Simulation summary

Calculations on the (001) face of Hf₂Pd in I4/mmm, tetragonal (terminated by Hf over Hf) with r2SCAN yield a work function Φ of 3.72 eV. With r2SCAN, we obtain for the (101) face of Sc₄TiN₅ in I4/mmm, tetragonal (terminated by half a plane of Sc over N, Sc, N, Sc, N and Ti) a work function Φ of 2.74 eV. Calculations on the (101̄0) face of Ti₂InN MAX phase with r2SCAN yield a work function Φ of 3.86 eV. With r2SCAN, we obtain for the (101̄1) face of Y₈GeP₃S₄ in R3̄m, rhombohedral (terminated by half a plane of Y over P₂S₂) a work function Φ of 2.91 eV. Calculations on the (100) face of ordered Ge₀.₂₅Si₀.₇₅ in P4̄m2, tetragonal (terminated by 2 Si over GeSi) with r2SCAN yield a work function Φ of 5.14 eV. With r2SCAN, we obtain for the (100) face of ScV₂Ga₄ in I4/mmm, tetragonal (terminated by 2 Ga over ScV₂) a work function Φ of 4.56 eV. Calculations on the (001) face of GdNiSb₂ in P4/nmm, tetragonal (terminated by half a plane of Sb over Gd) with r2SCAN yield a work function Φ of 4.73 eV. With r2SCAN, we obtain for the (10-11) surface of La2Ni7 in R-3m (ending in La over Ni, La and Ni) a work function Φ of 2.82 eV. Calculations on a (100) film of Pd₂In₃ (thickness t ≈ 11 Å) with r2SCAN yield a work function Φ of 4.49 eV. With r2SCAN, we obtain for the (10-11) surface of Ti2AlN in R3m (ending in Ti over Al) a work function Φ of 3.57 eV. With r2SCAN, we obtain for the (110) face of ScHfN₂ in P4/mmm, tetragonal (terminated by ScHfN₂ over ScHfN₂) a work function Φ of 1.94 eV. Calculations on the (001) surface of LaMgNiSn2 in P4/nmm (ending in half a plane of Sn over La) with r2SCAN yield a work function Φ of 4.08 eV. With vdW-DF-cx, we obtain for a (100) film of Sc₂Co₂Zn (thickness: approx. 10 Å, indexing: ordered cell, substitution: Ni for outermost Co) a work function Φ of 3.15 eV. Calculations on the (010) face of LaPtSi₂ in Cmcm, orthorhombic (terminated by Pt over 2 Si) with r2SCAN yield a work function Φ of 4.98 eV. Calculations on the (110) surface of Ba5Sr4In4 in I4/m (ending in In over Sr) with r2SCAN yield a work function Φ of 2.39 eV. With r2SCAN, we obtain for the (110) face of CoPd₂Se₂ in Ibam, orthorhombic (terminated by half a plane of Se over Pd) a work function Φ of 4.88 eV. With r2SCAN, we obtain for the (101) surface of SnP in I4mm (ending in Sn over P) a work function Φ of 4.45 eV. Calculations on the (001) face of MgSn₂ in C2/m, monoclinic (8.6 Å thick film) with r2SCAN (remark: doubtful) yield a work function Φ of 4.23 eV. Calculations on the (110) surface of MgRuGa in I4mm (13.5 Å film) with LDA yield a work function Φ of 4.45 eV. With r2SCAN, we obtain for the (100) face of SiP in P4₂/m, tetragonal a work function Φ of 4.87 eV. With r²SCAN+rVV10, we obtain for the (10-13) surface of Si2Te3 in P-31m a work function Φ of 4.52 eV. Calculations on the (101̄1) face of AlB2-type ZrB₂ in P6/mmm, hexagonal (10.8 Å thick film) with r²SCAN+SOC yield a work function Φ of 4.09 eV. When ZrB2 (P6/mmm) is measured, the work function is 3.74 eV (298 K). With r2SCAN, we obtain for the (001) face of Sc₃Te₂Se₂ in C2/m, monoclinic a work function Φ of 4.33 eV. With r2SCAN, we obtain for the (111) face of FeCo₃ in Fm3̄m, cubic (terminated by half a plane of Fe over Co) a work function Φ of 4.20 eV.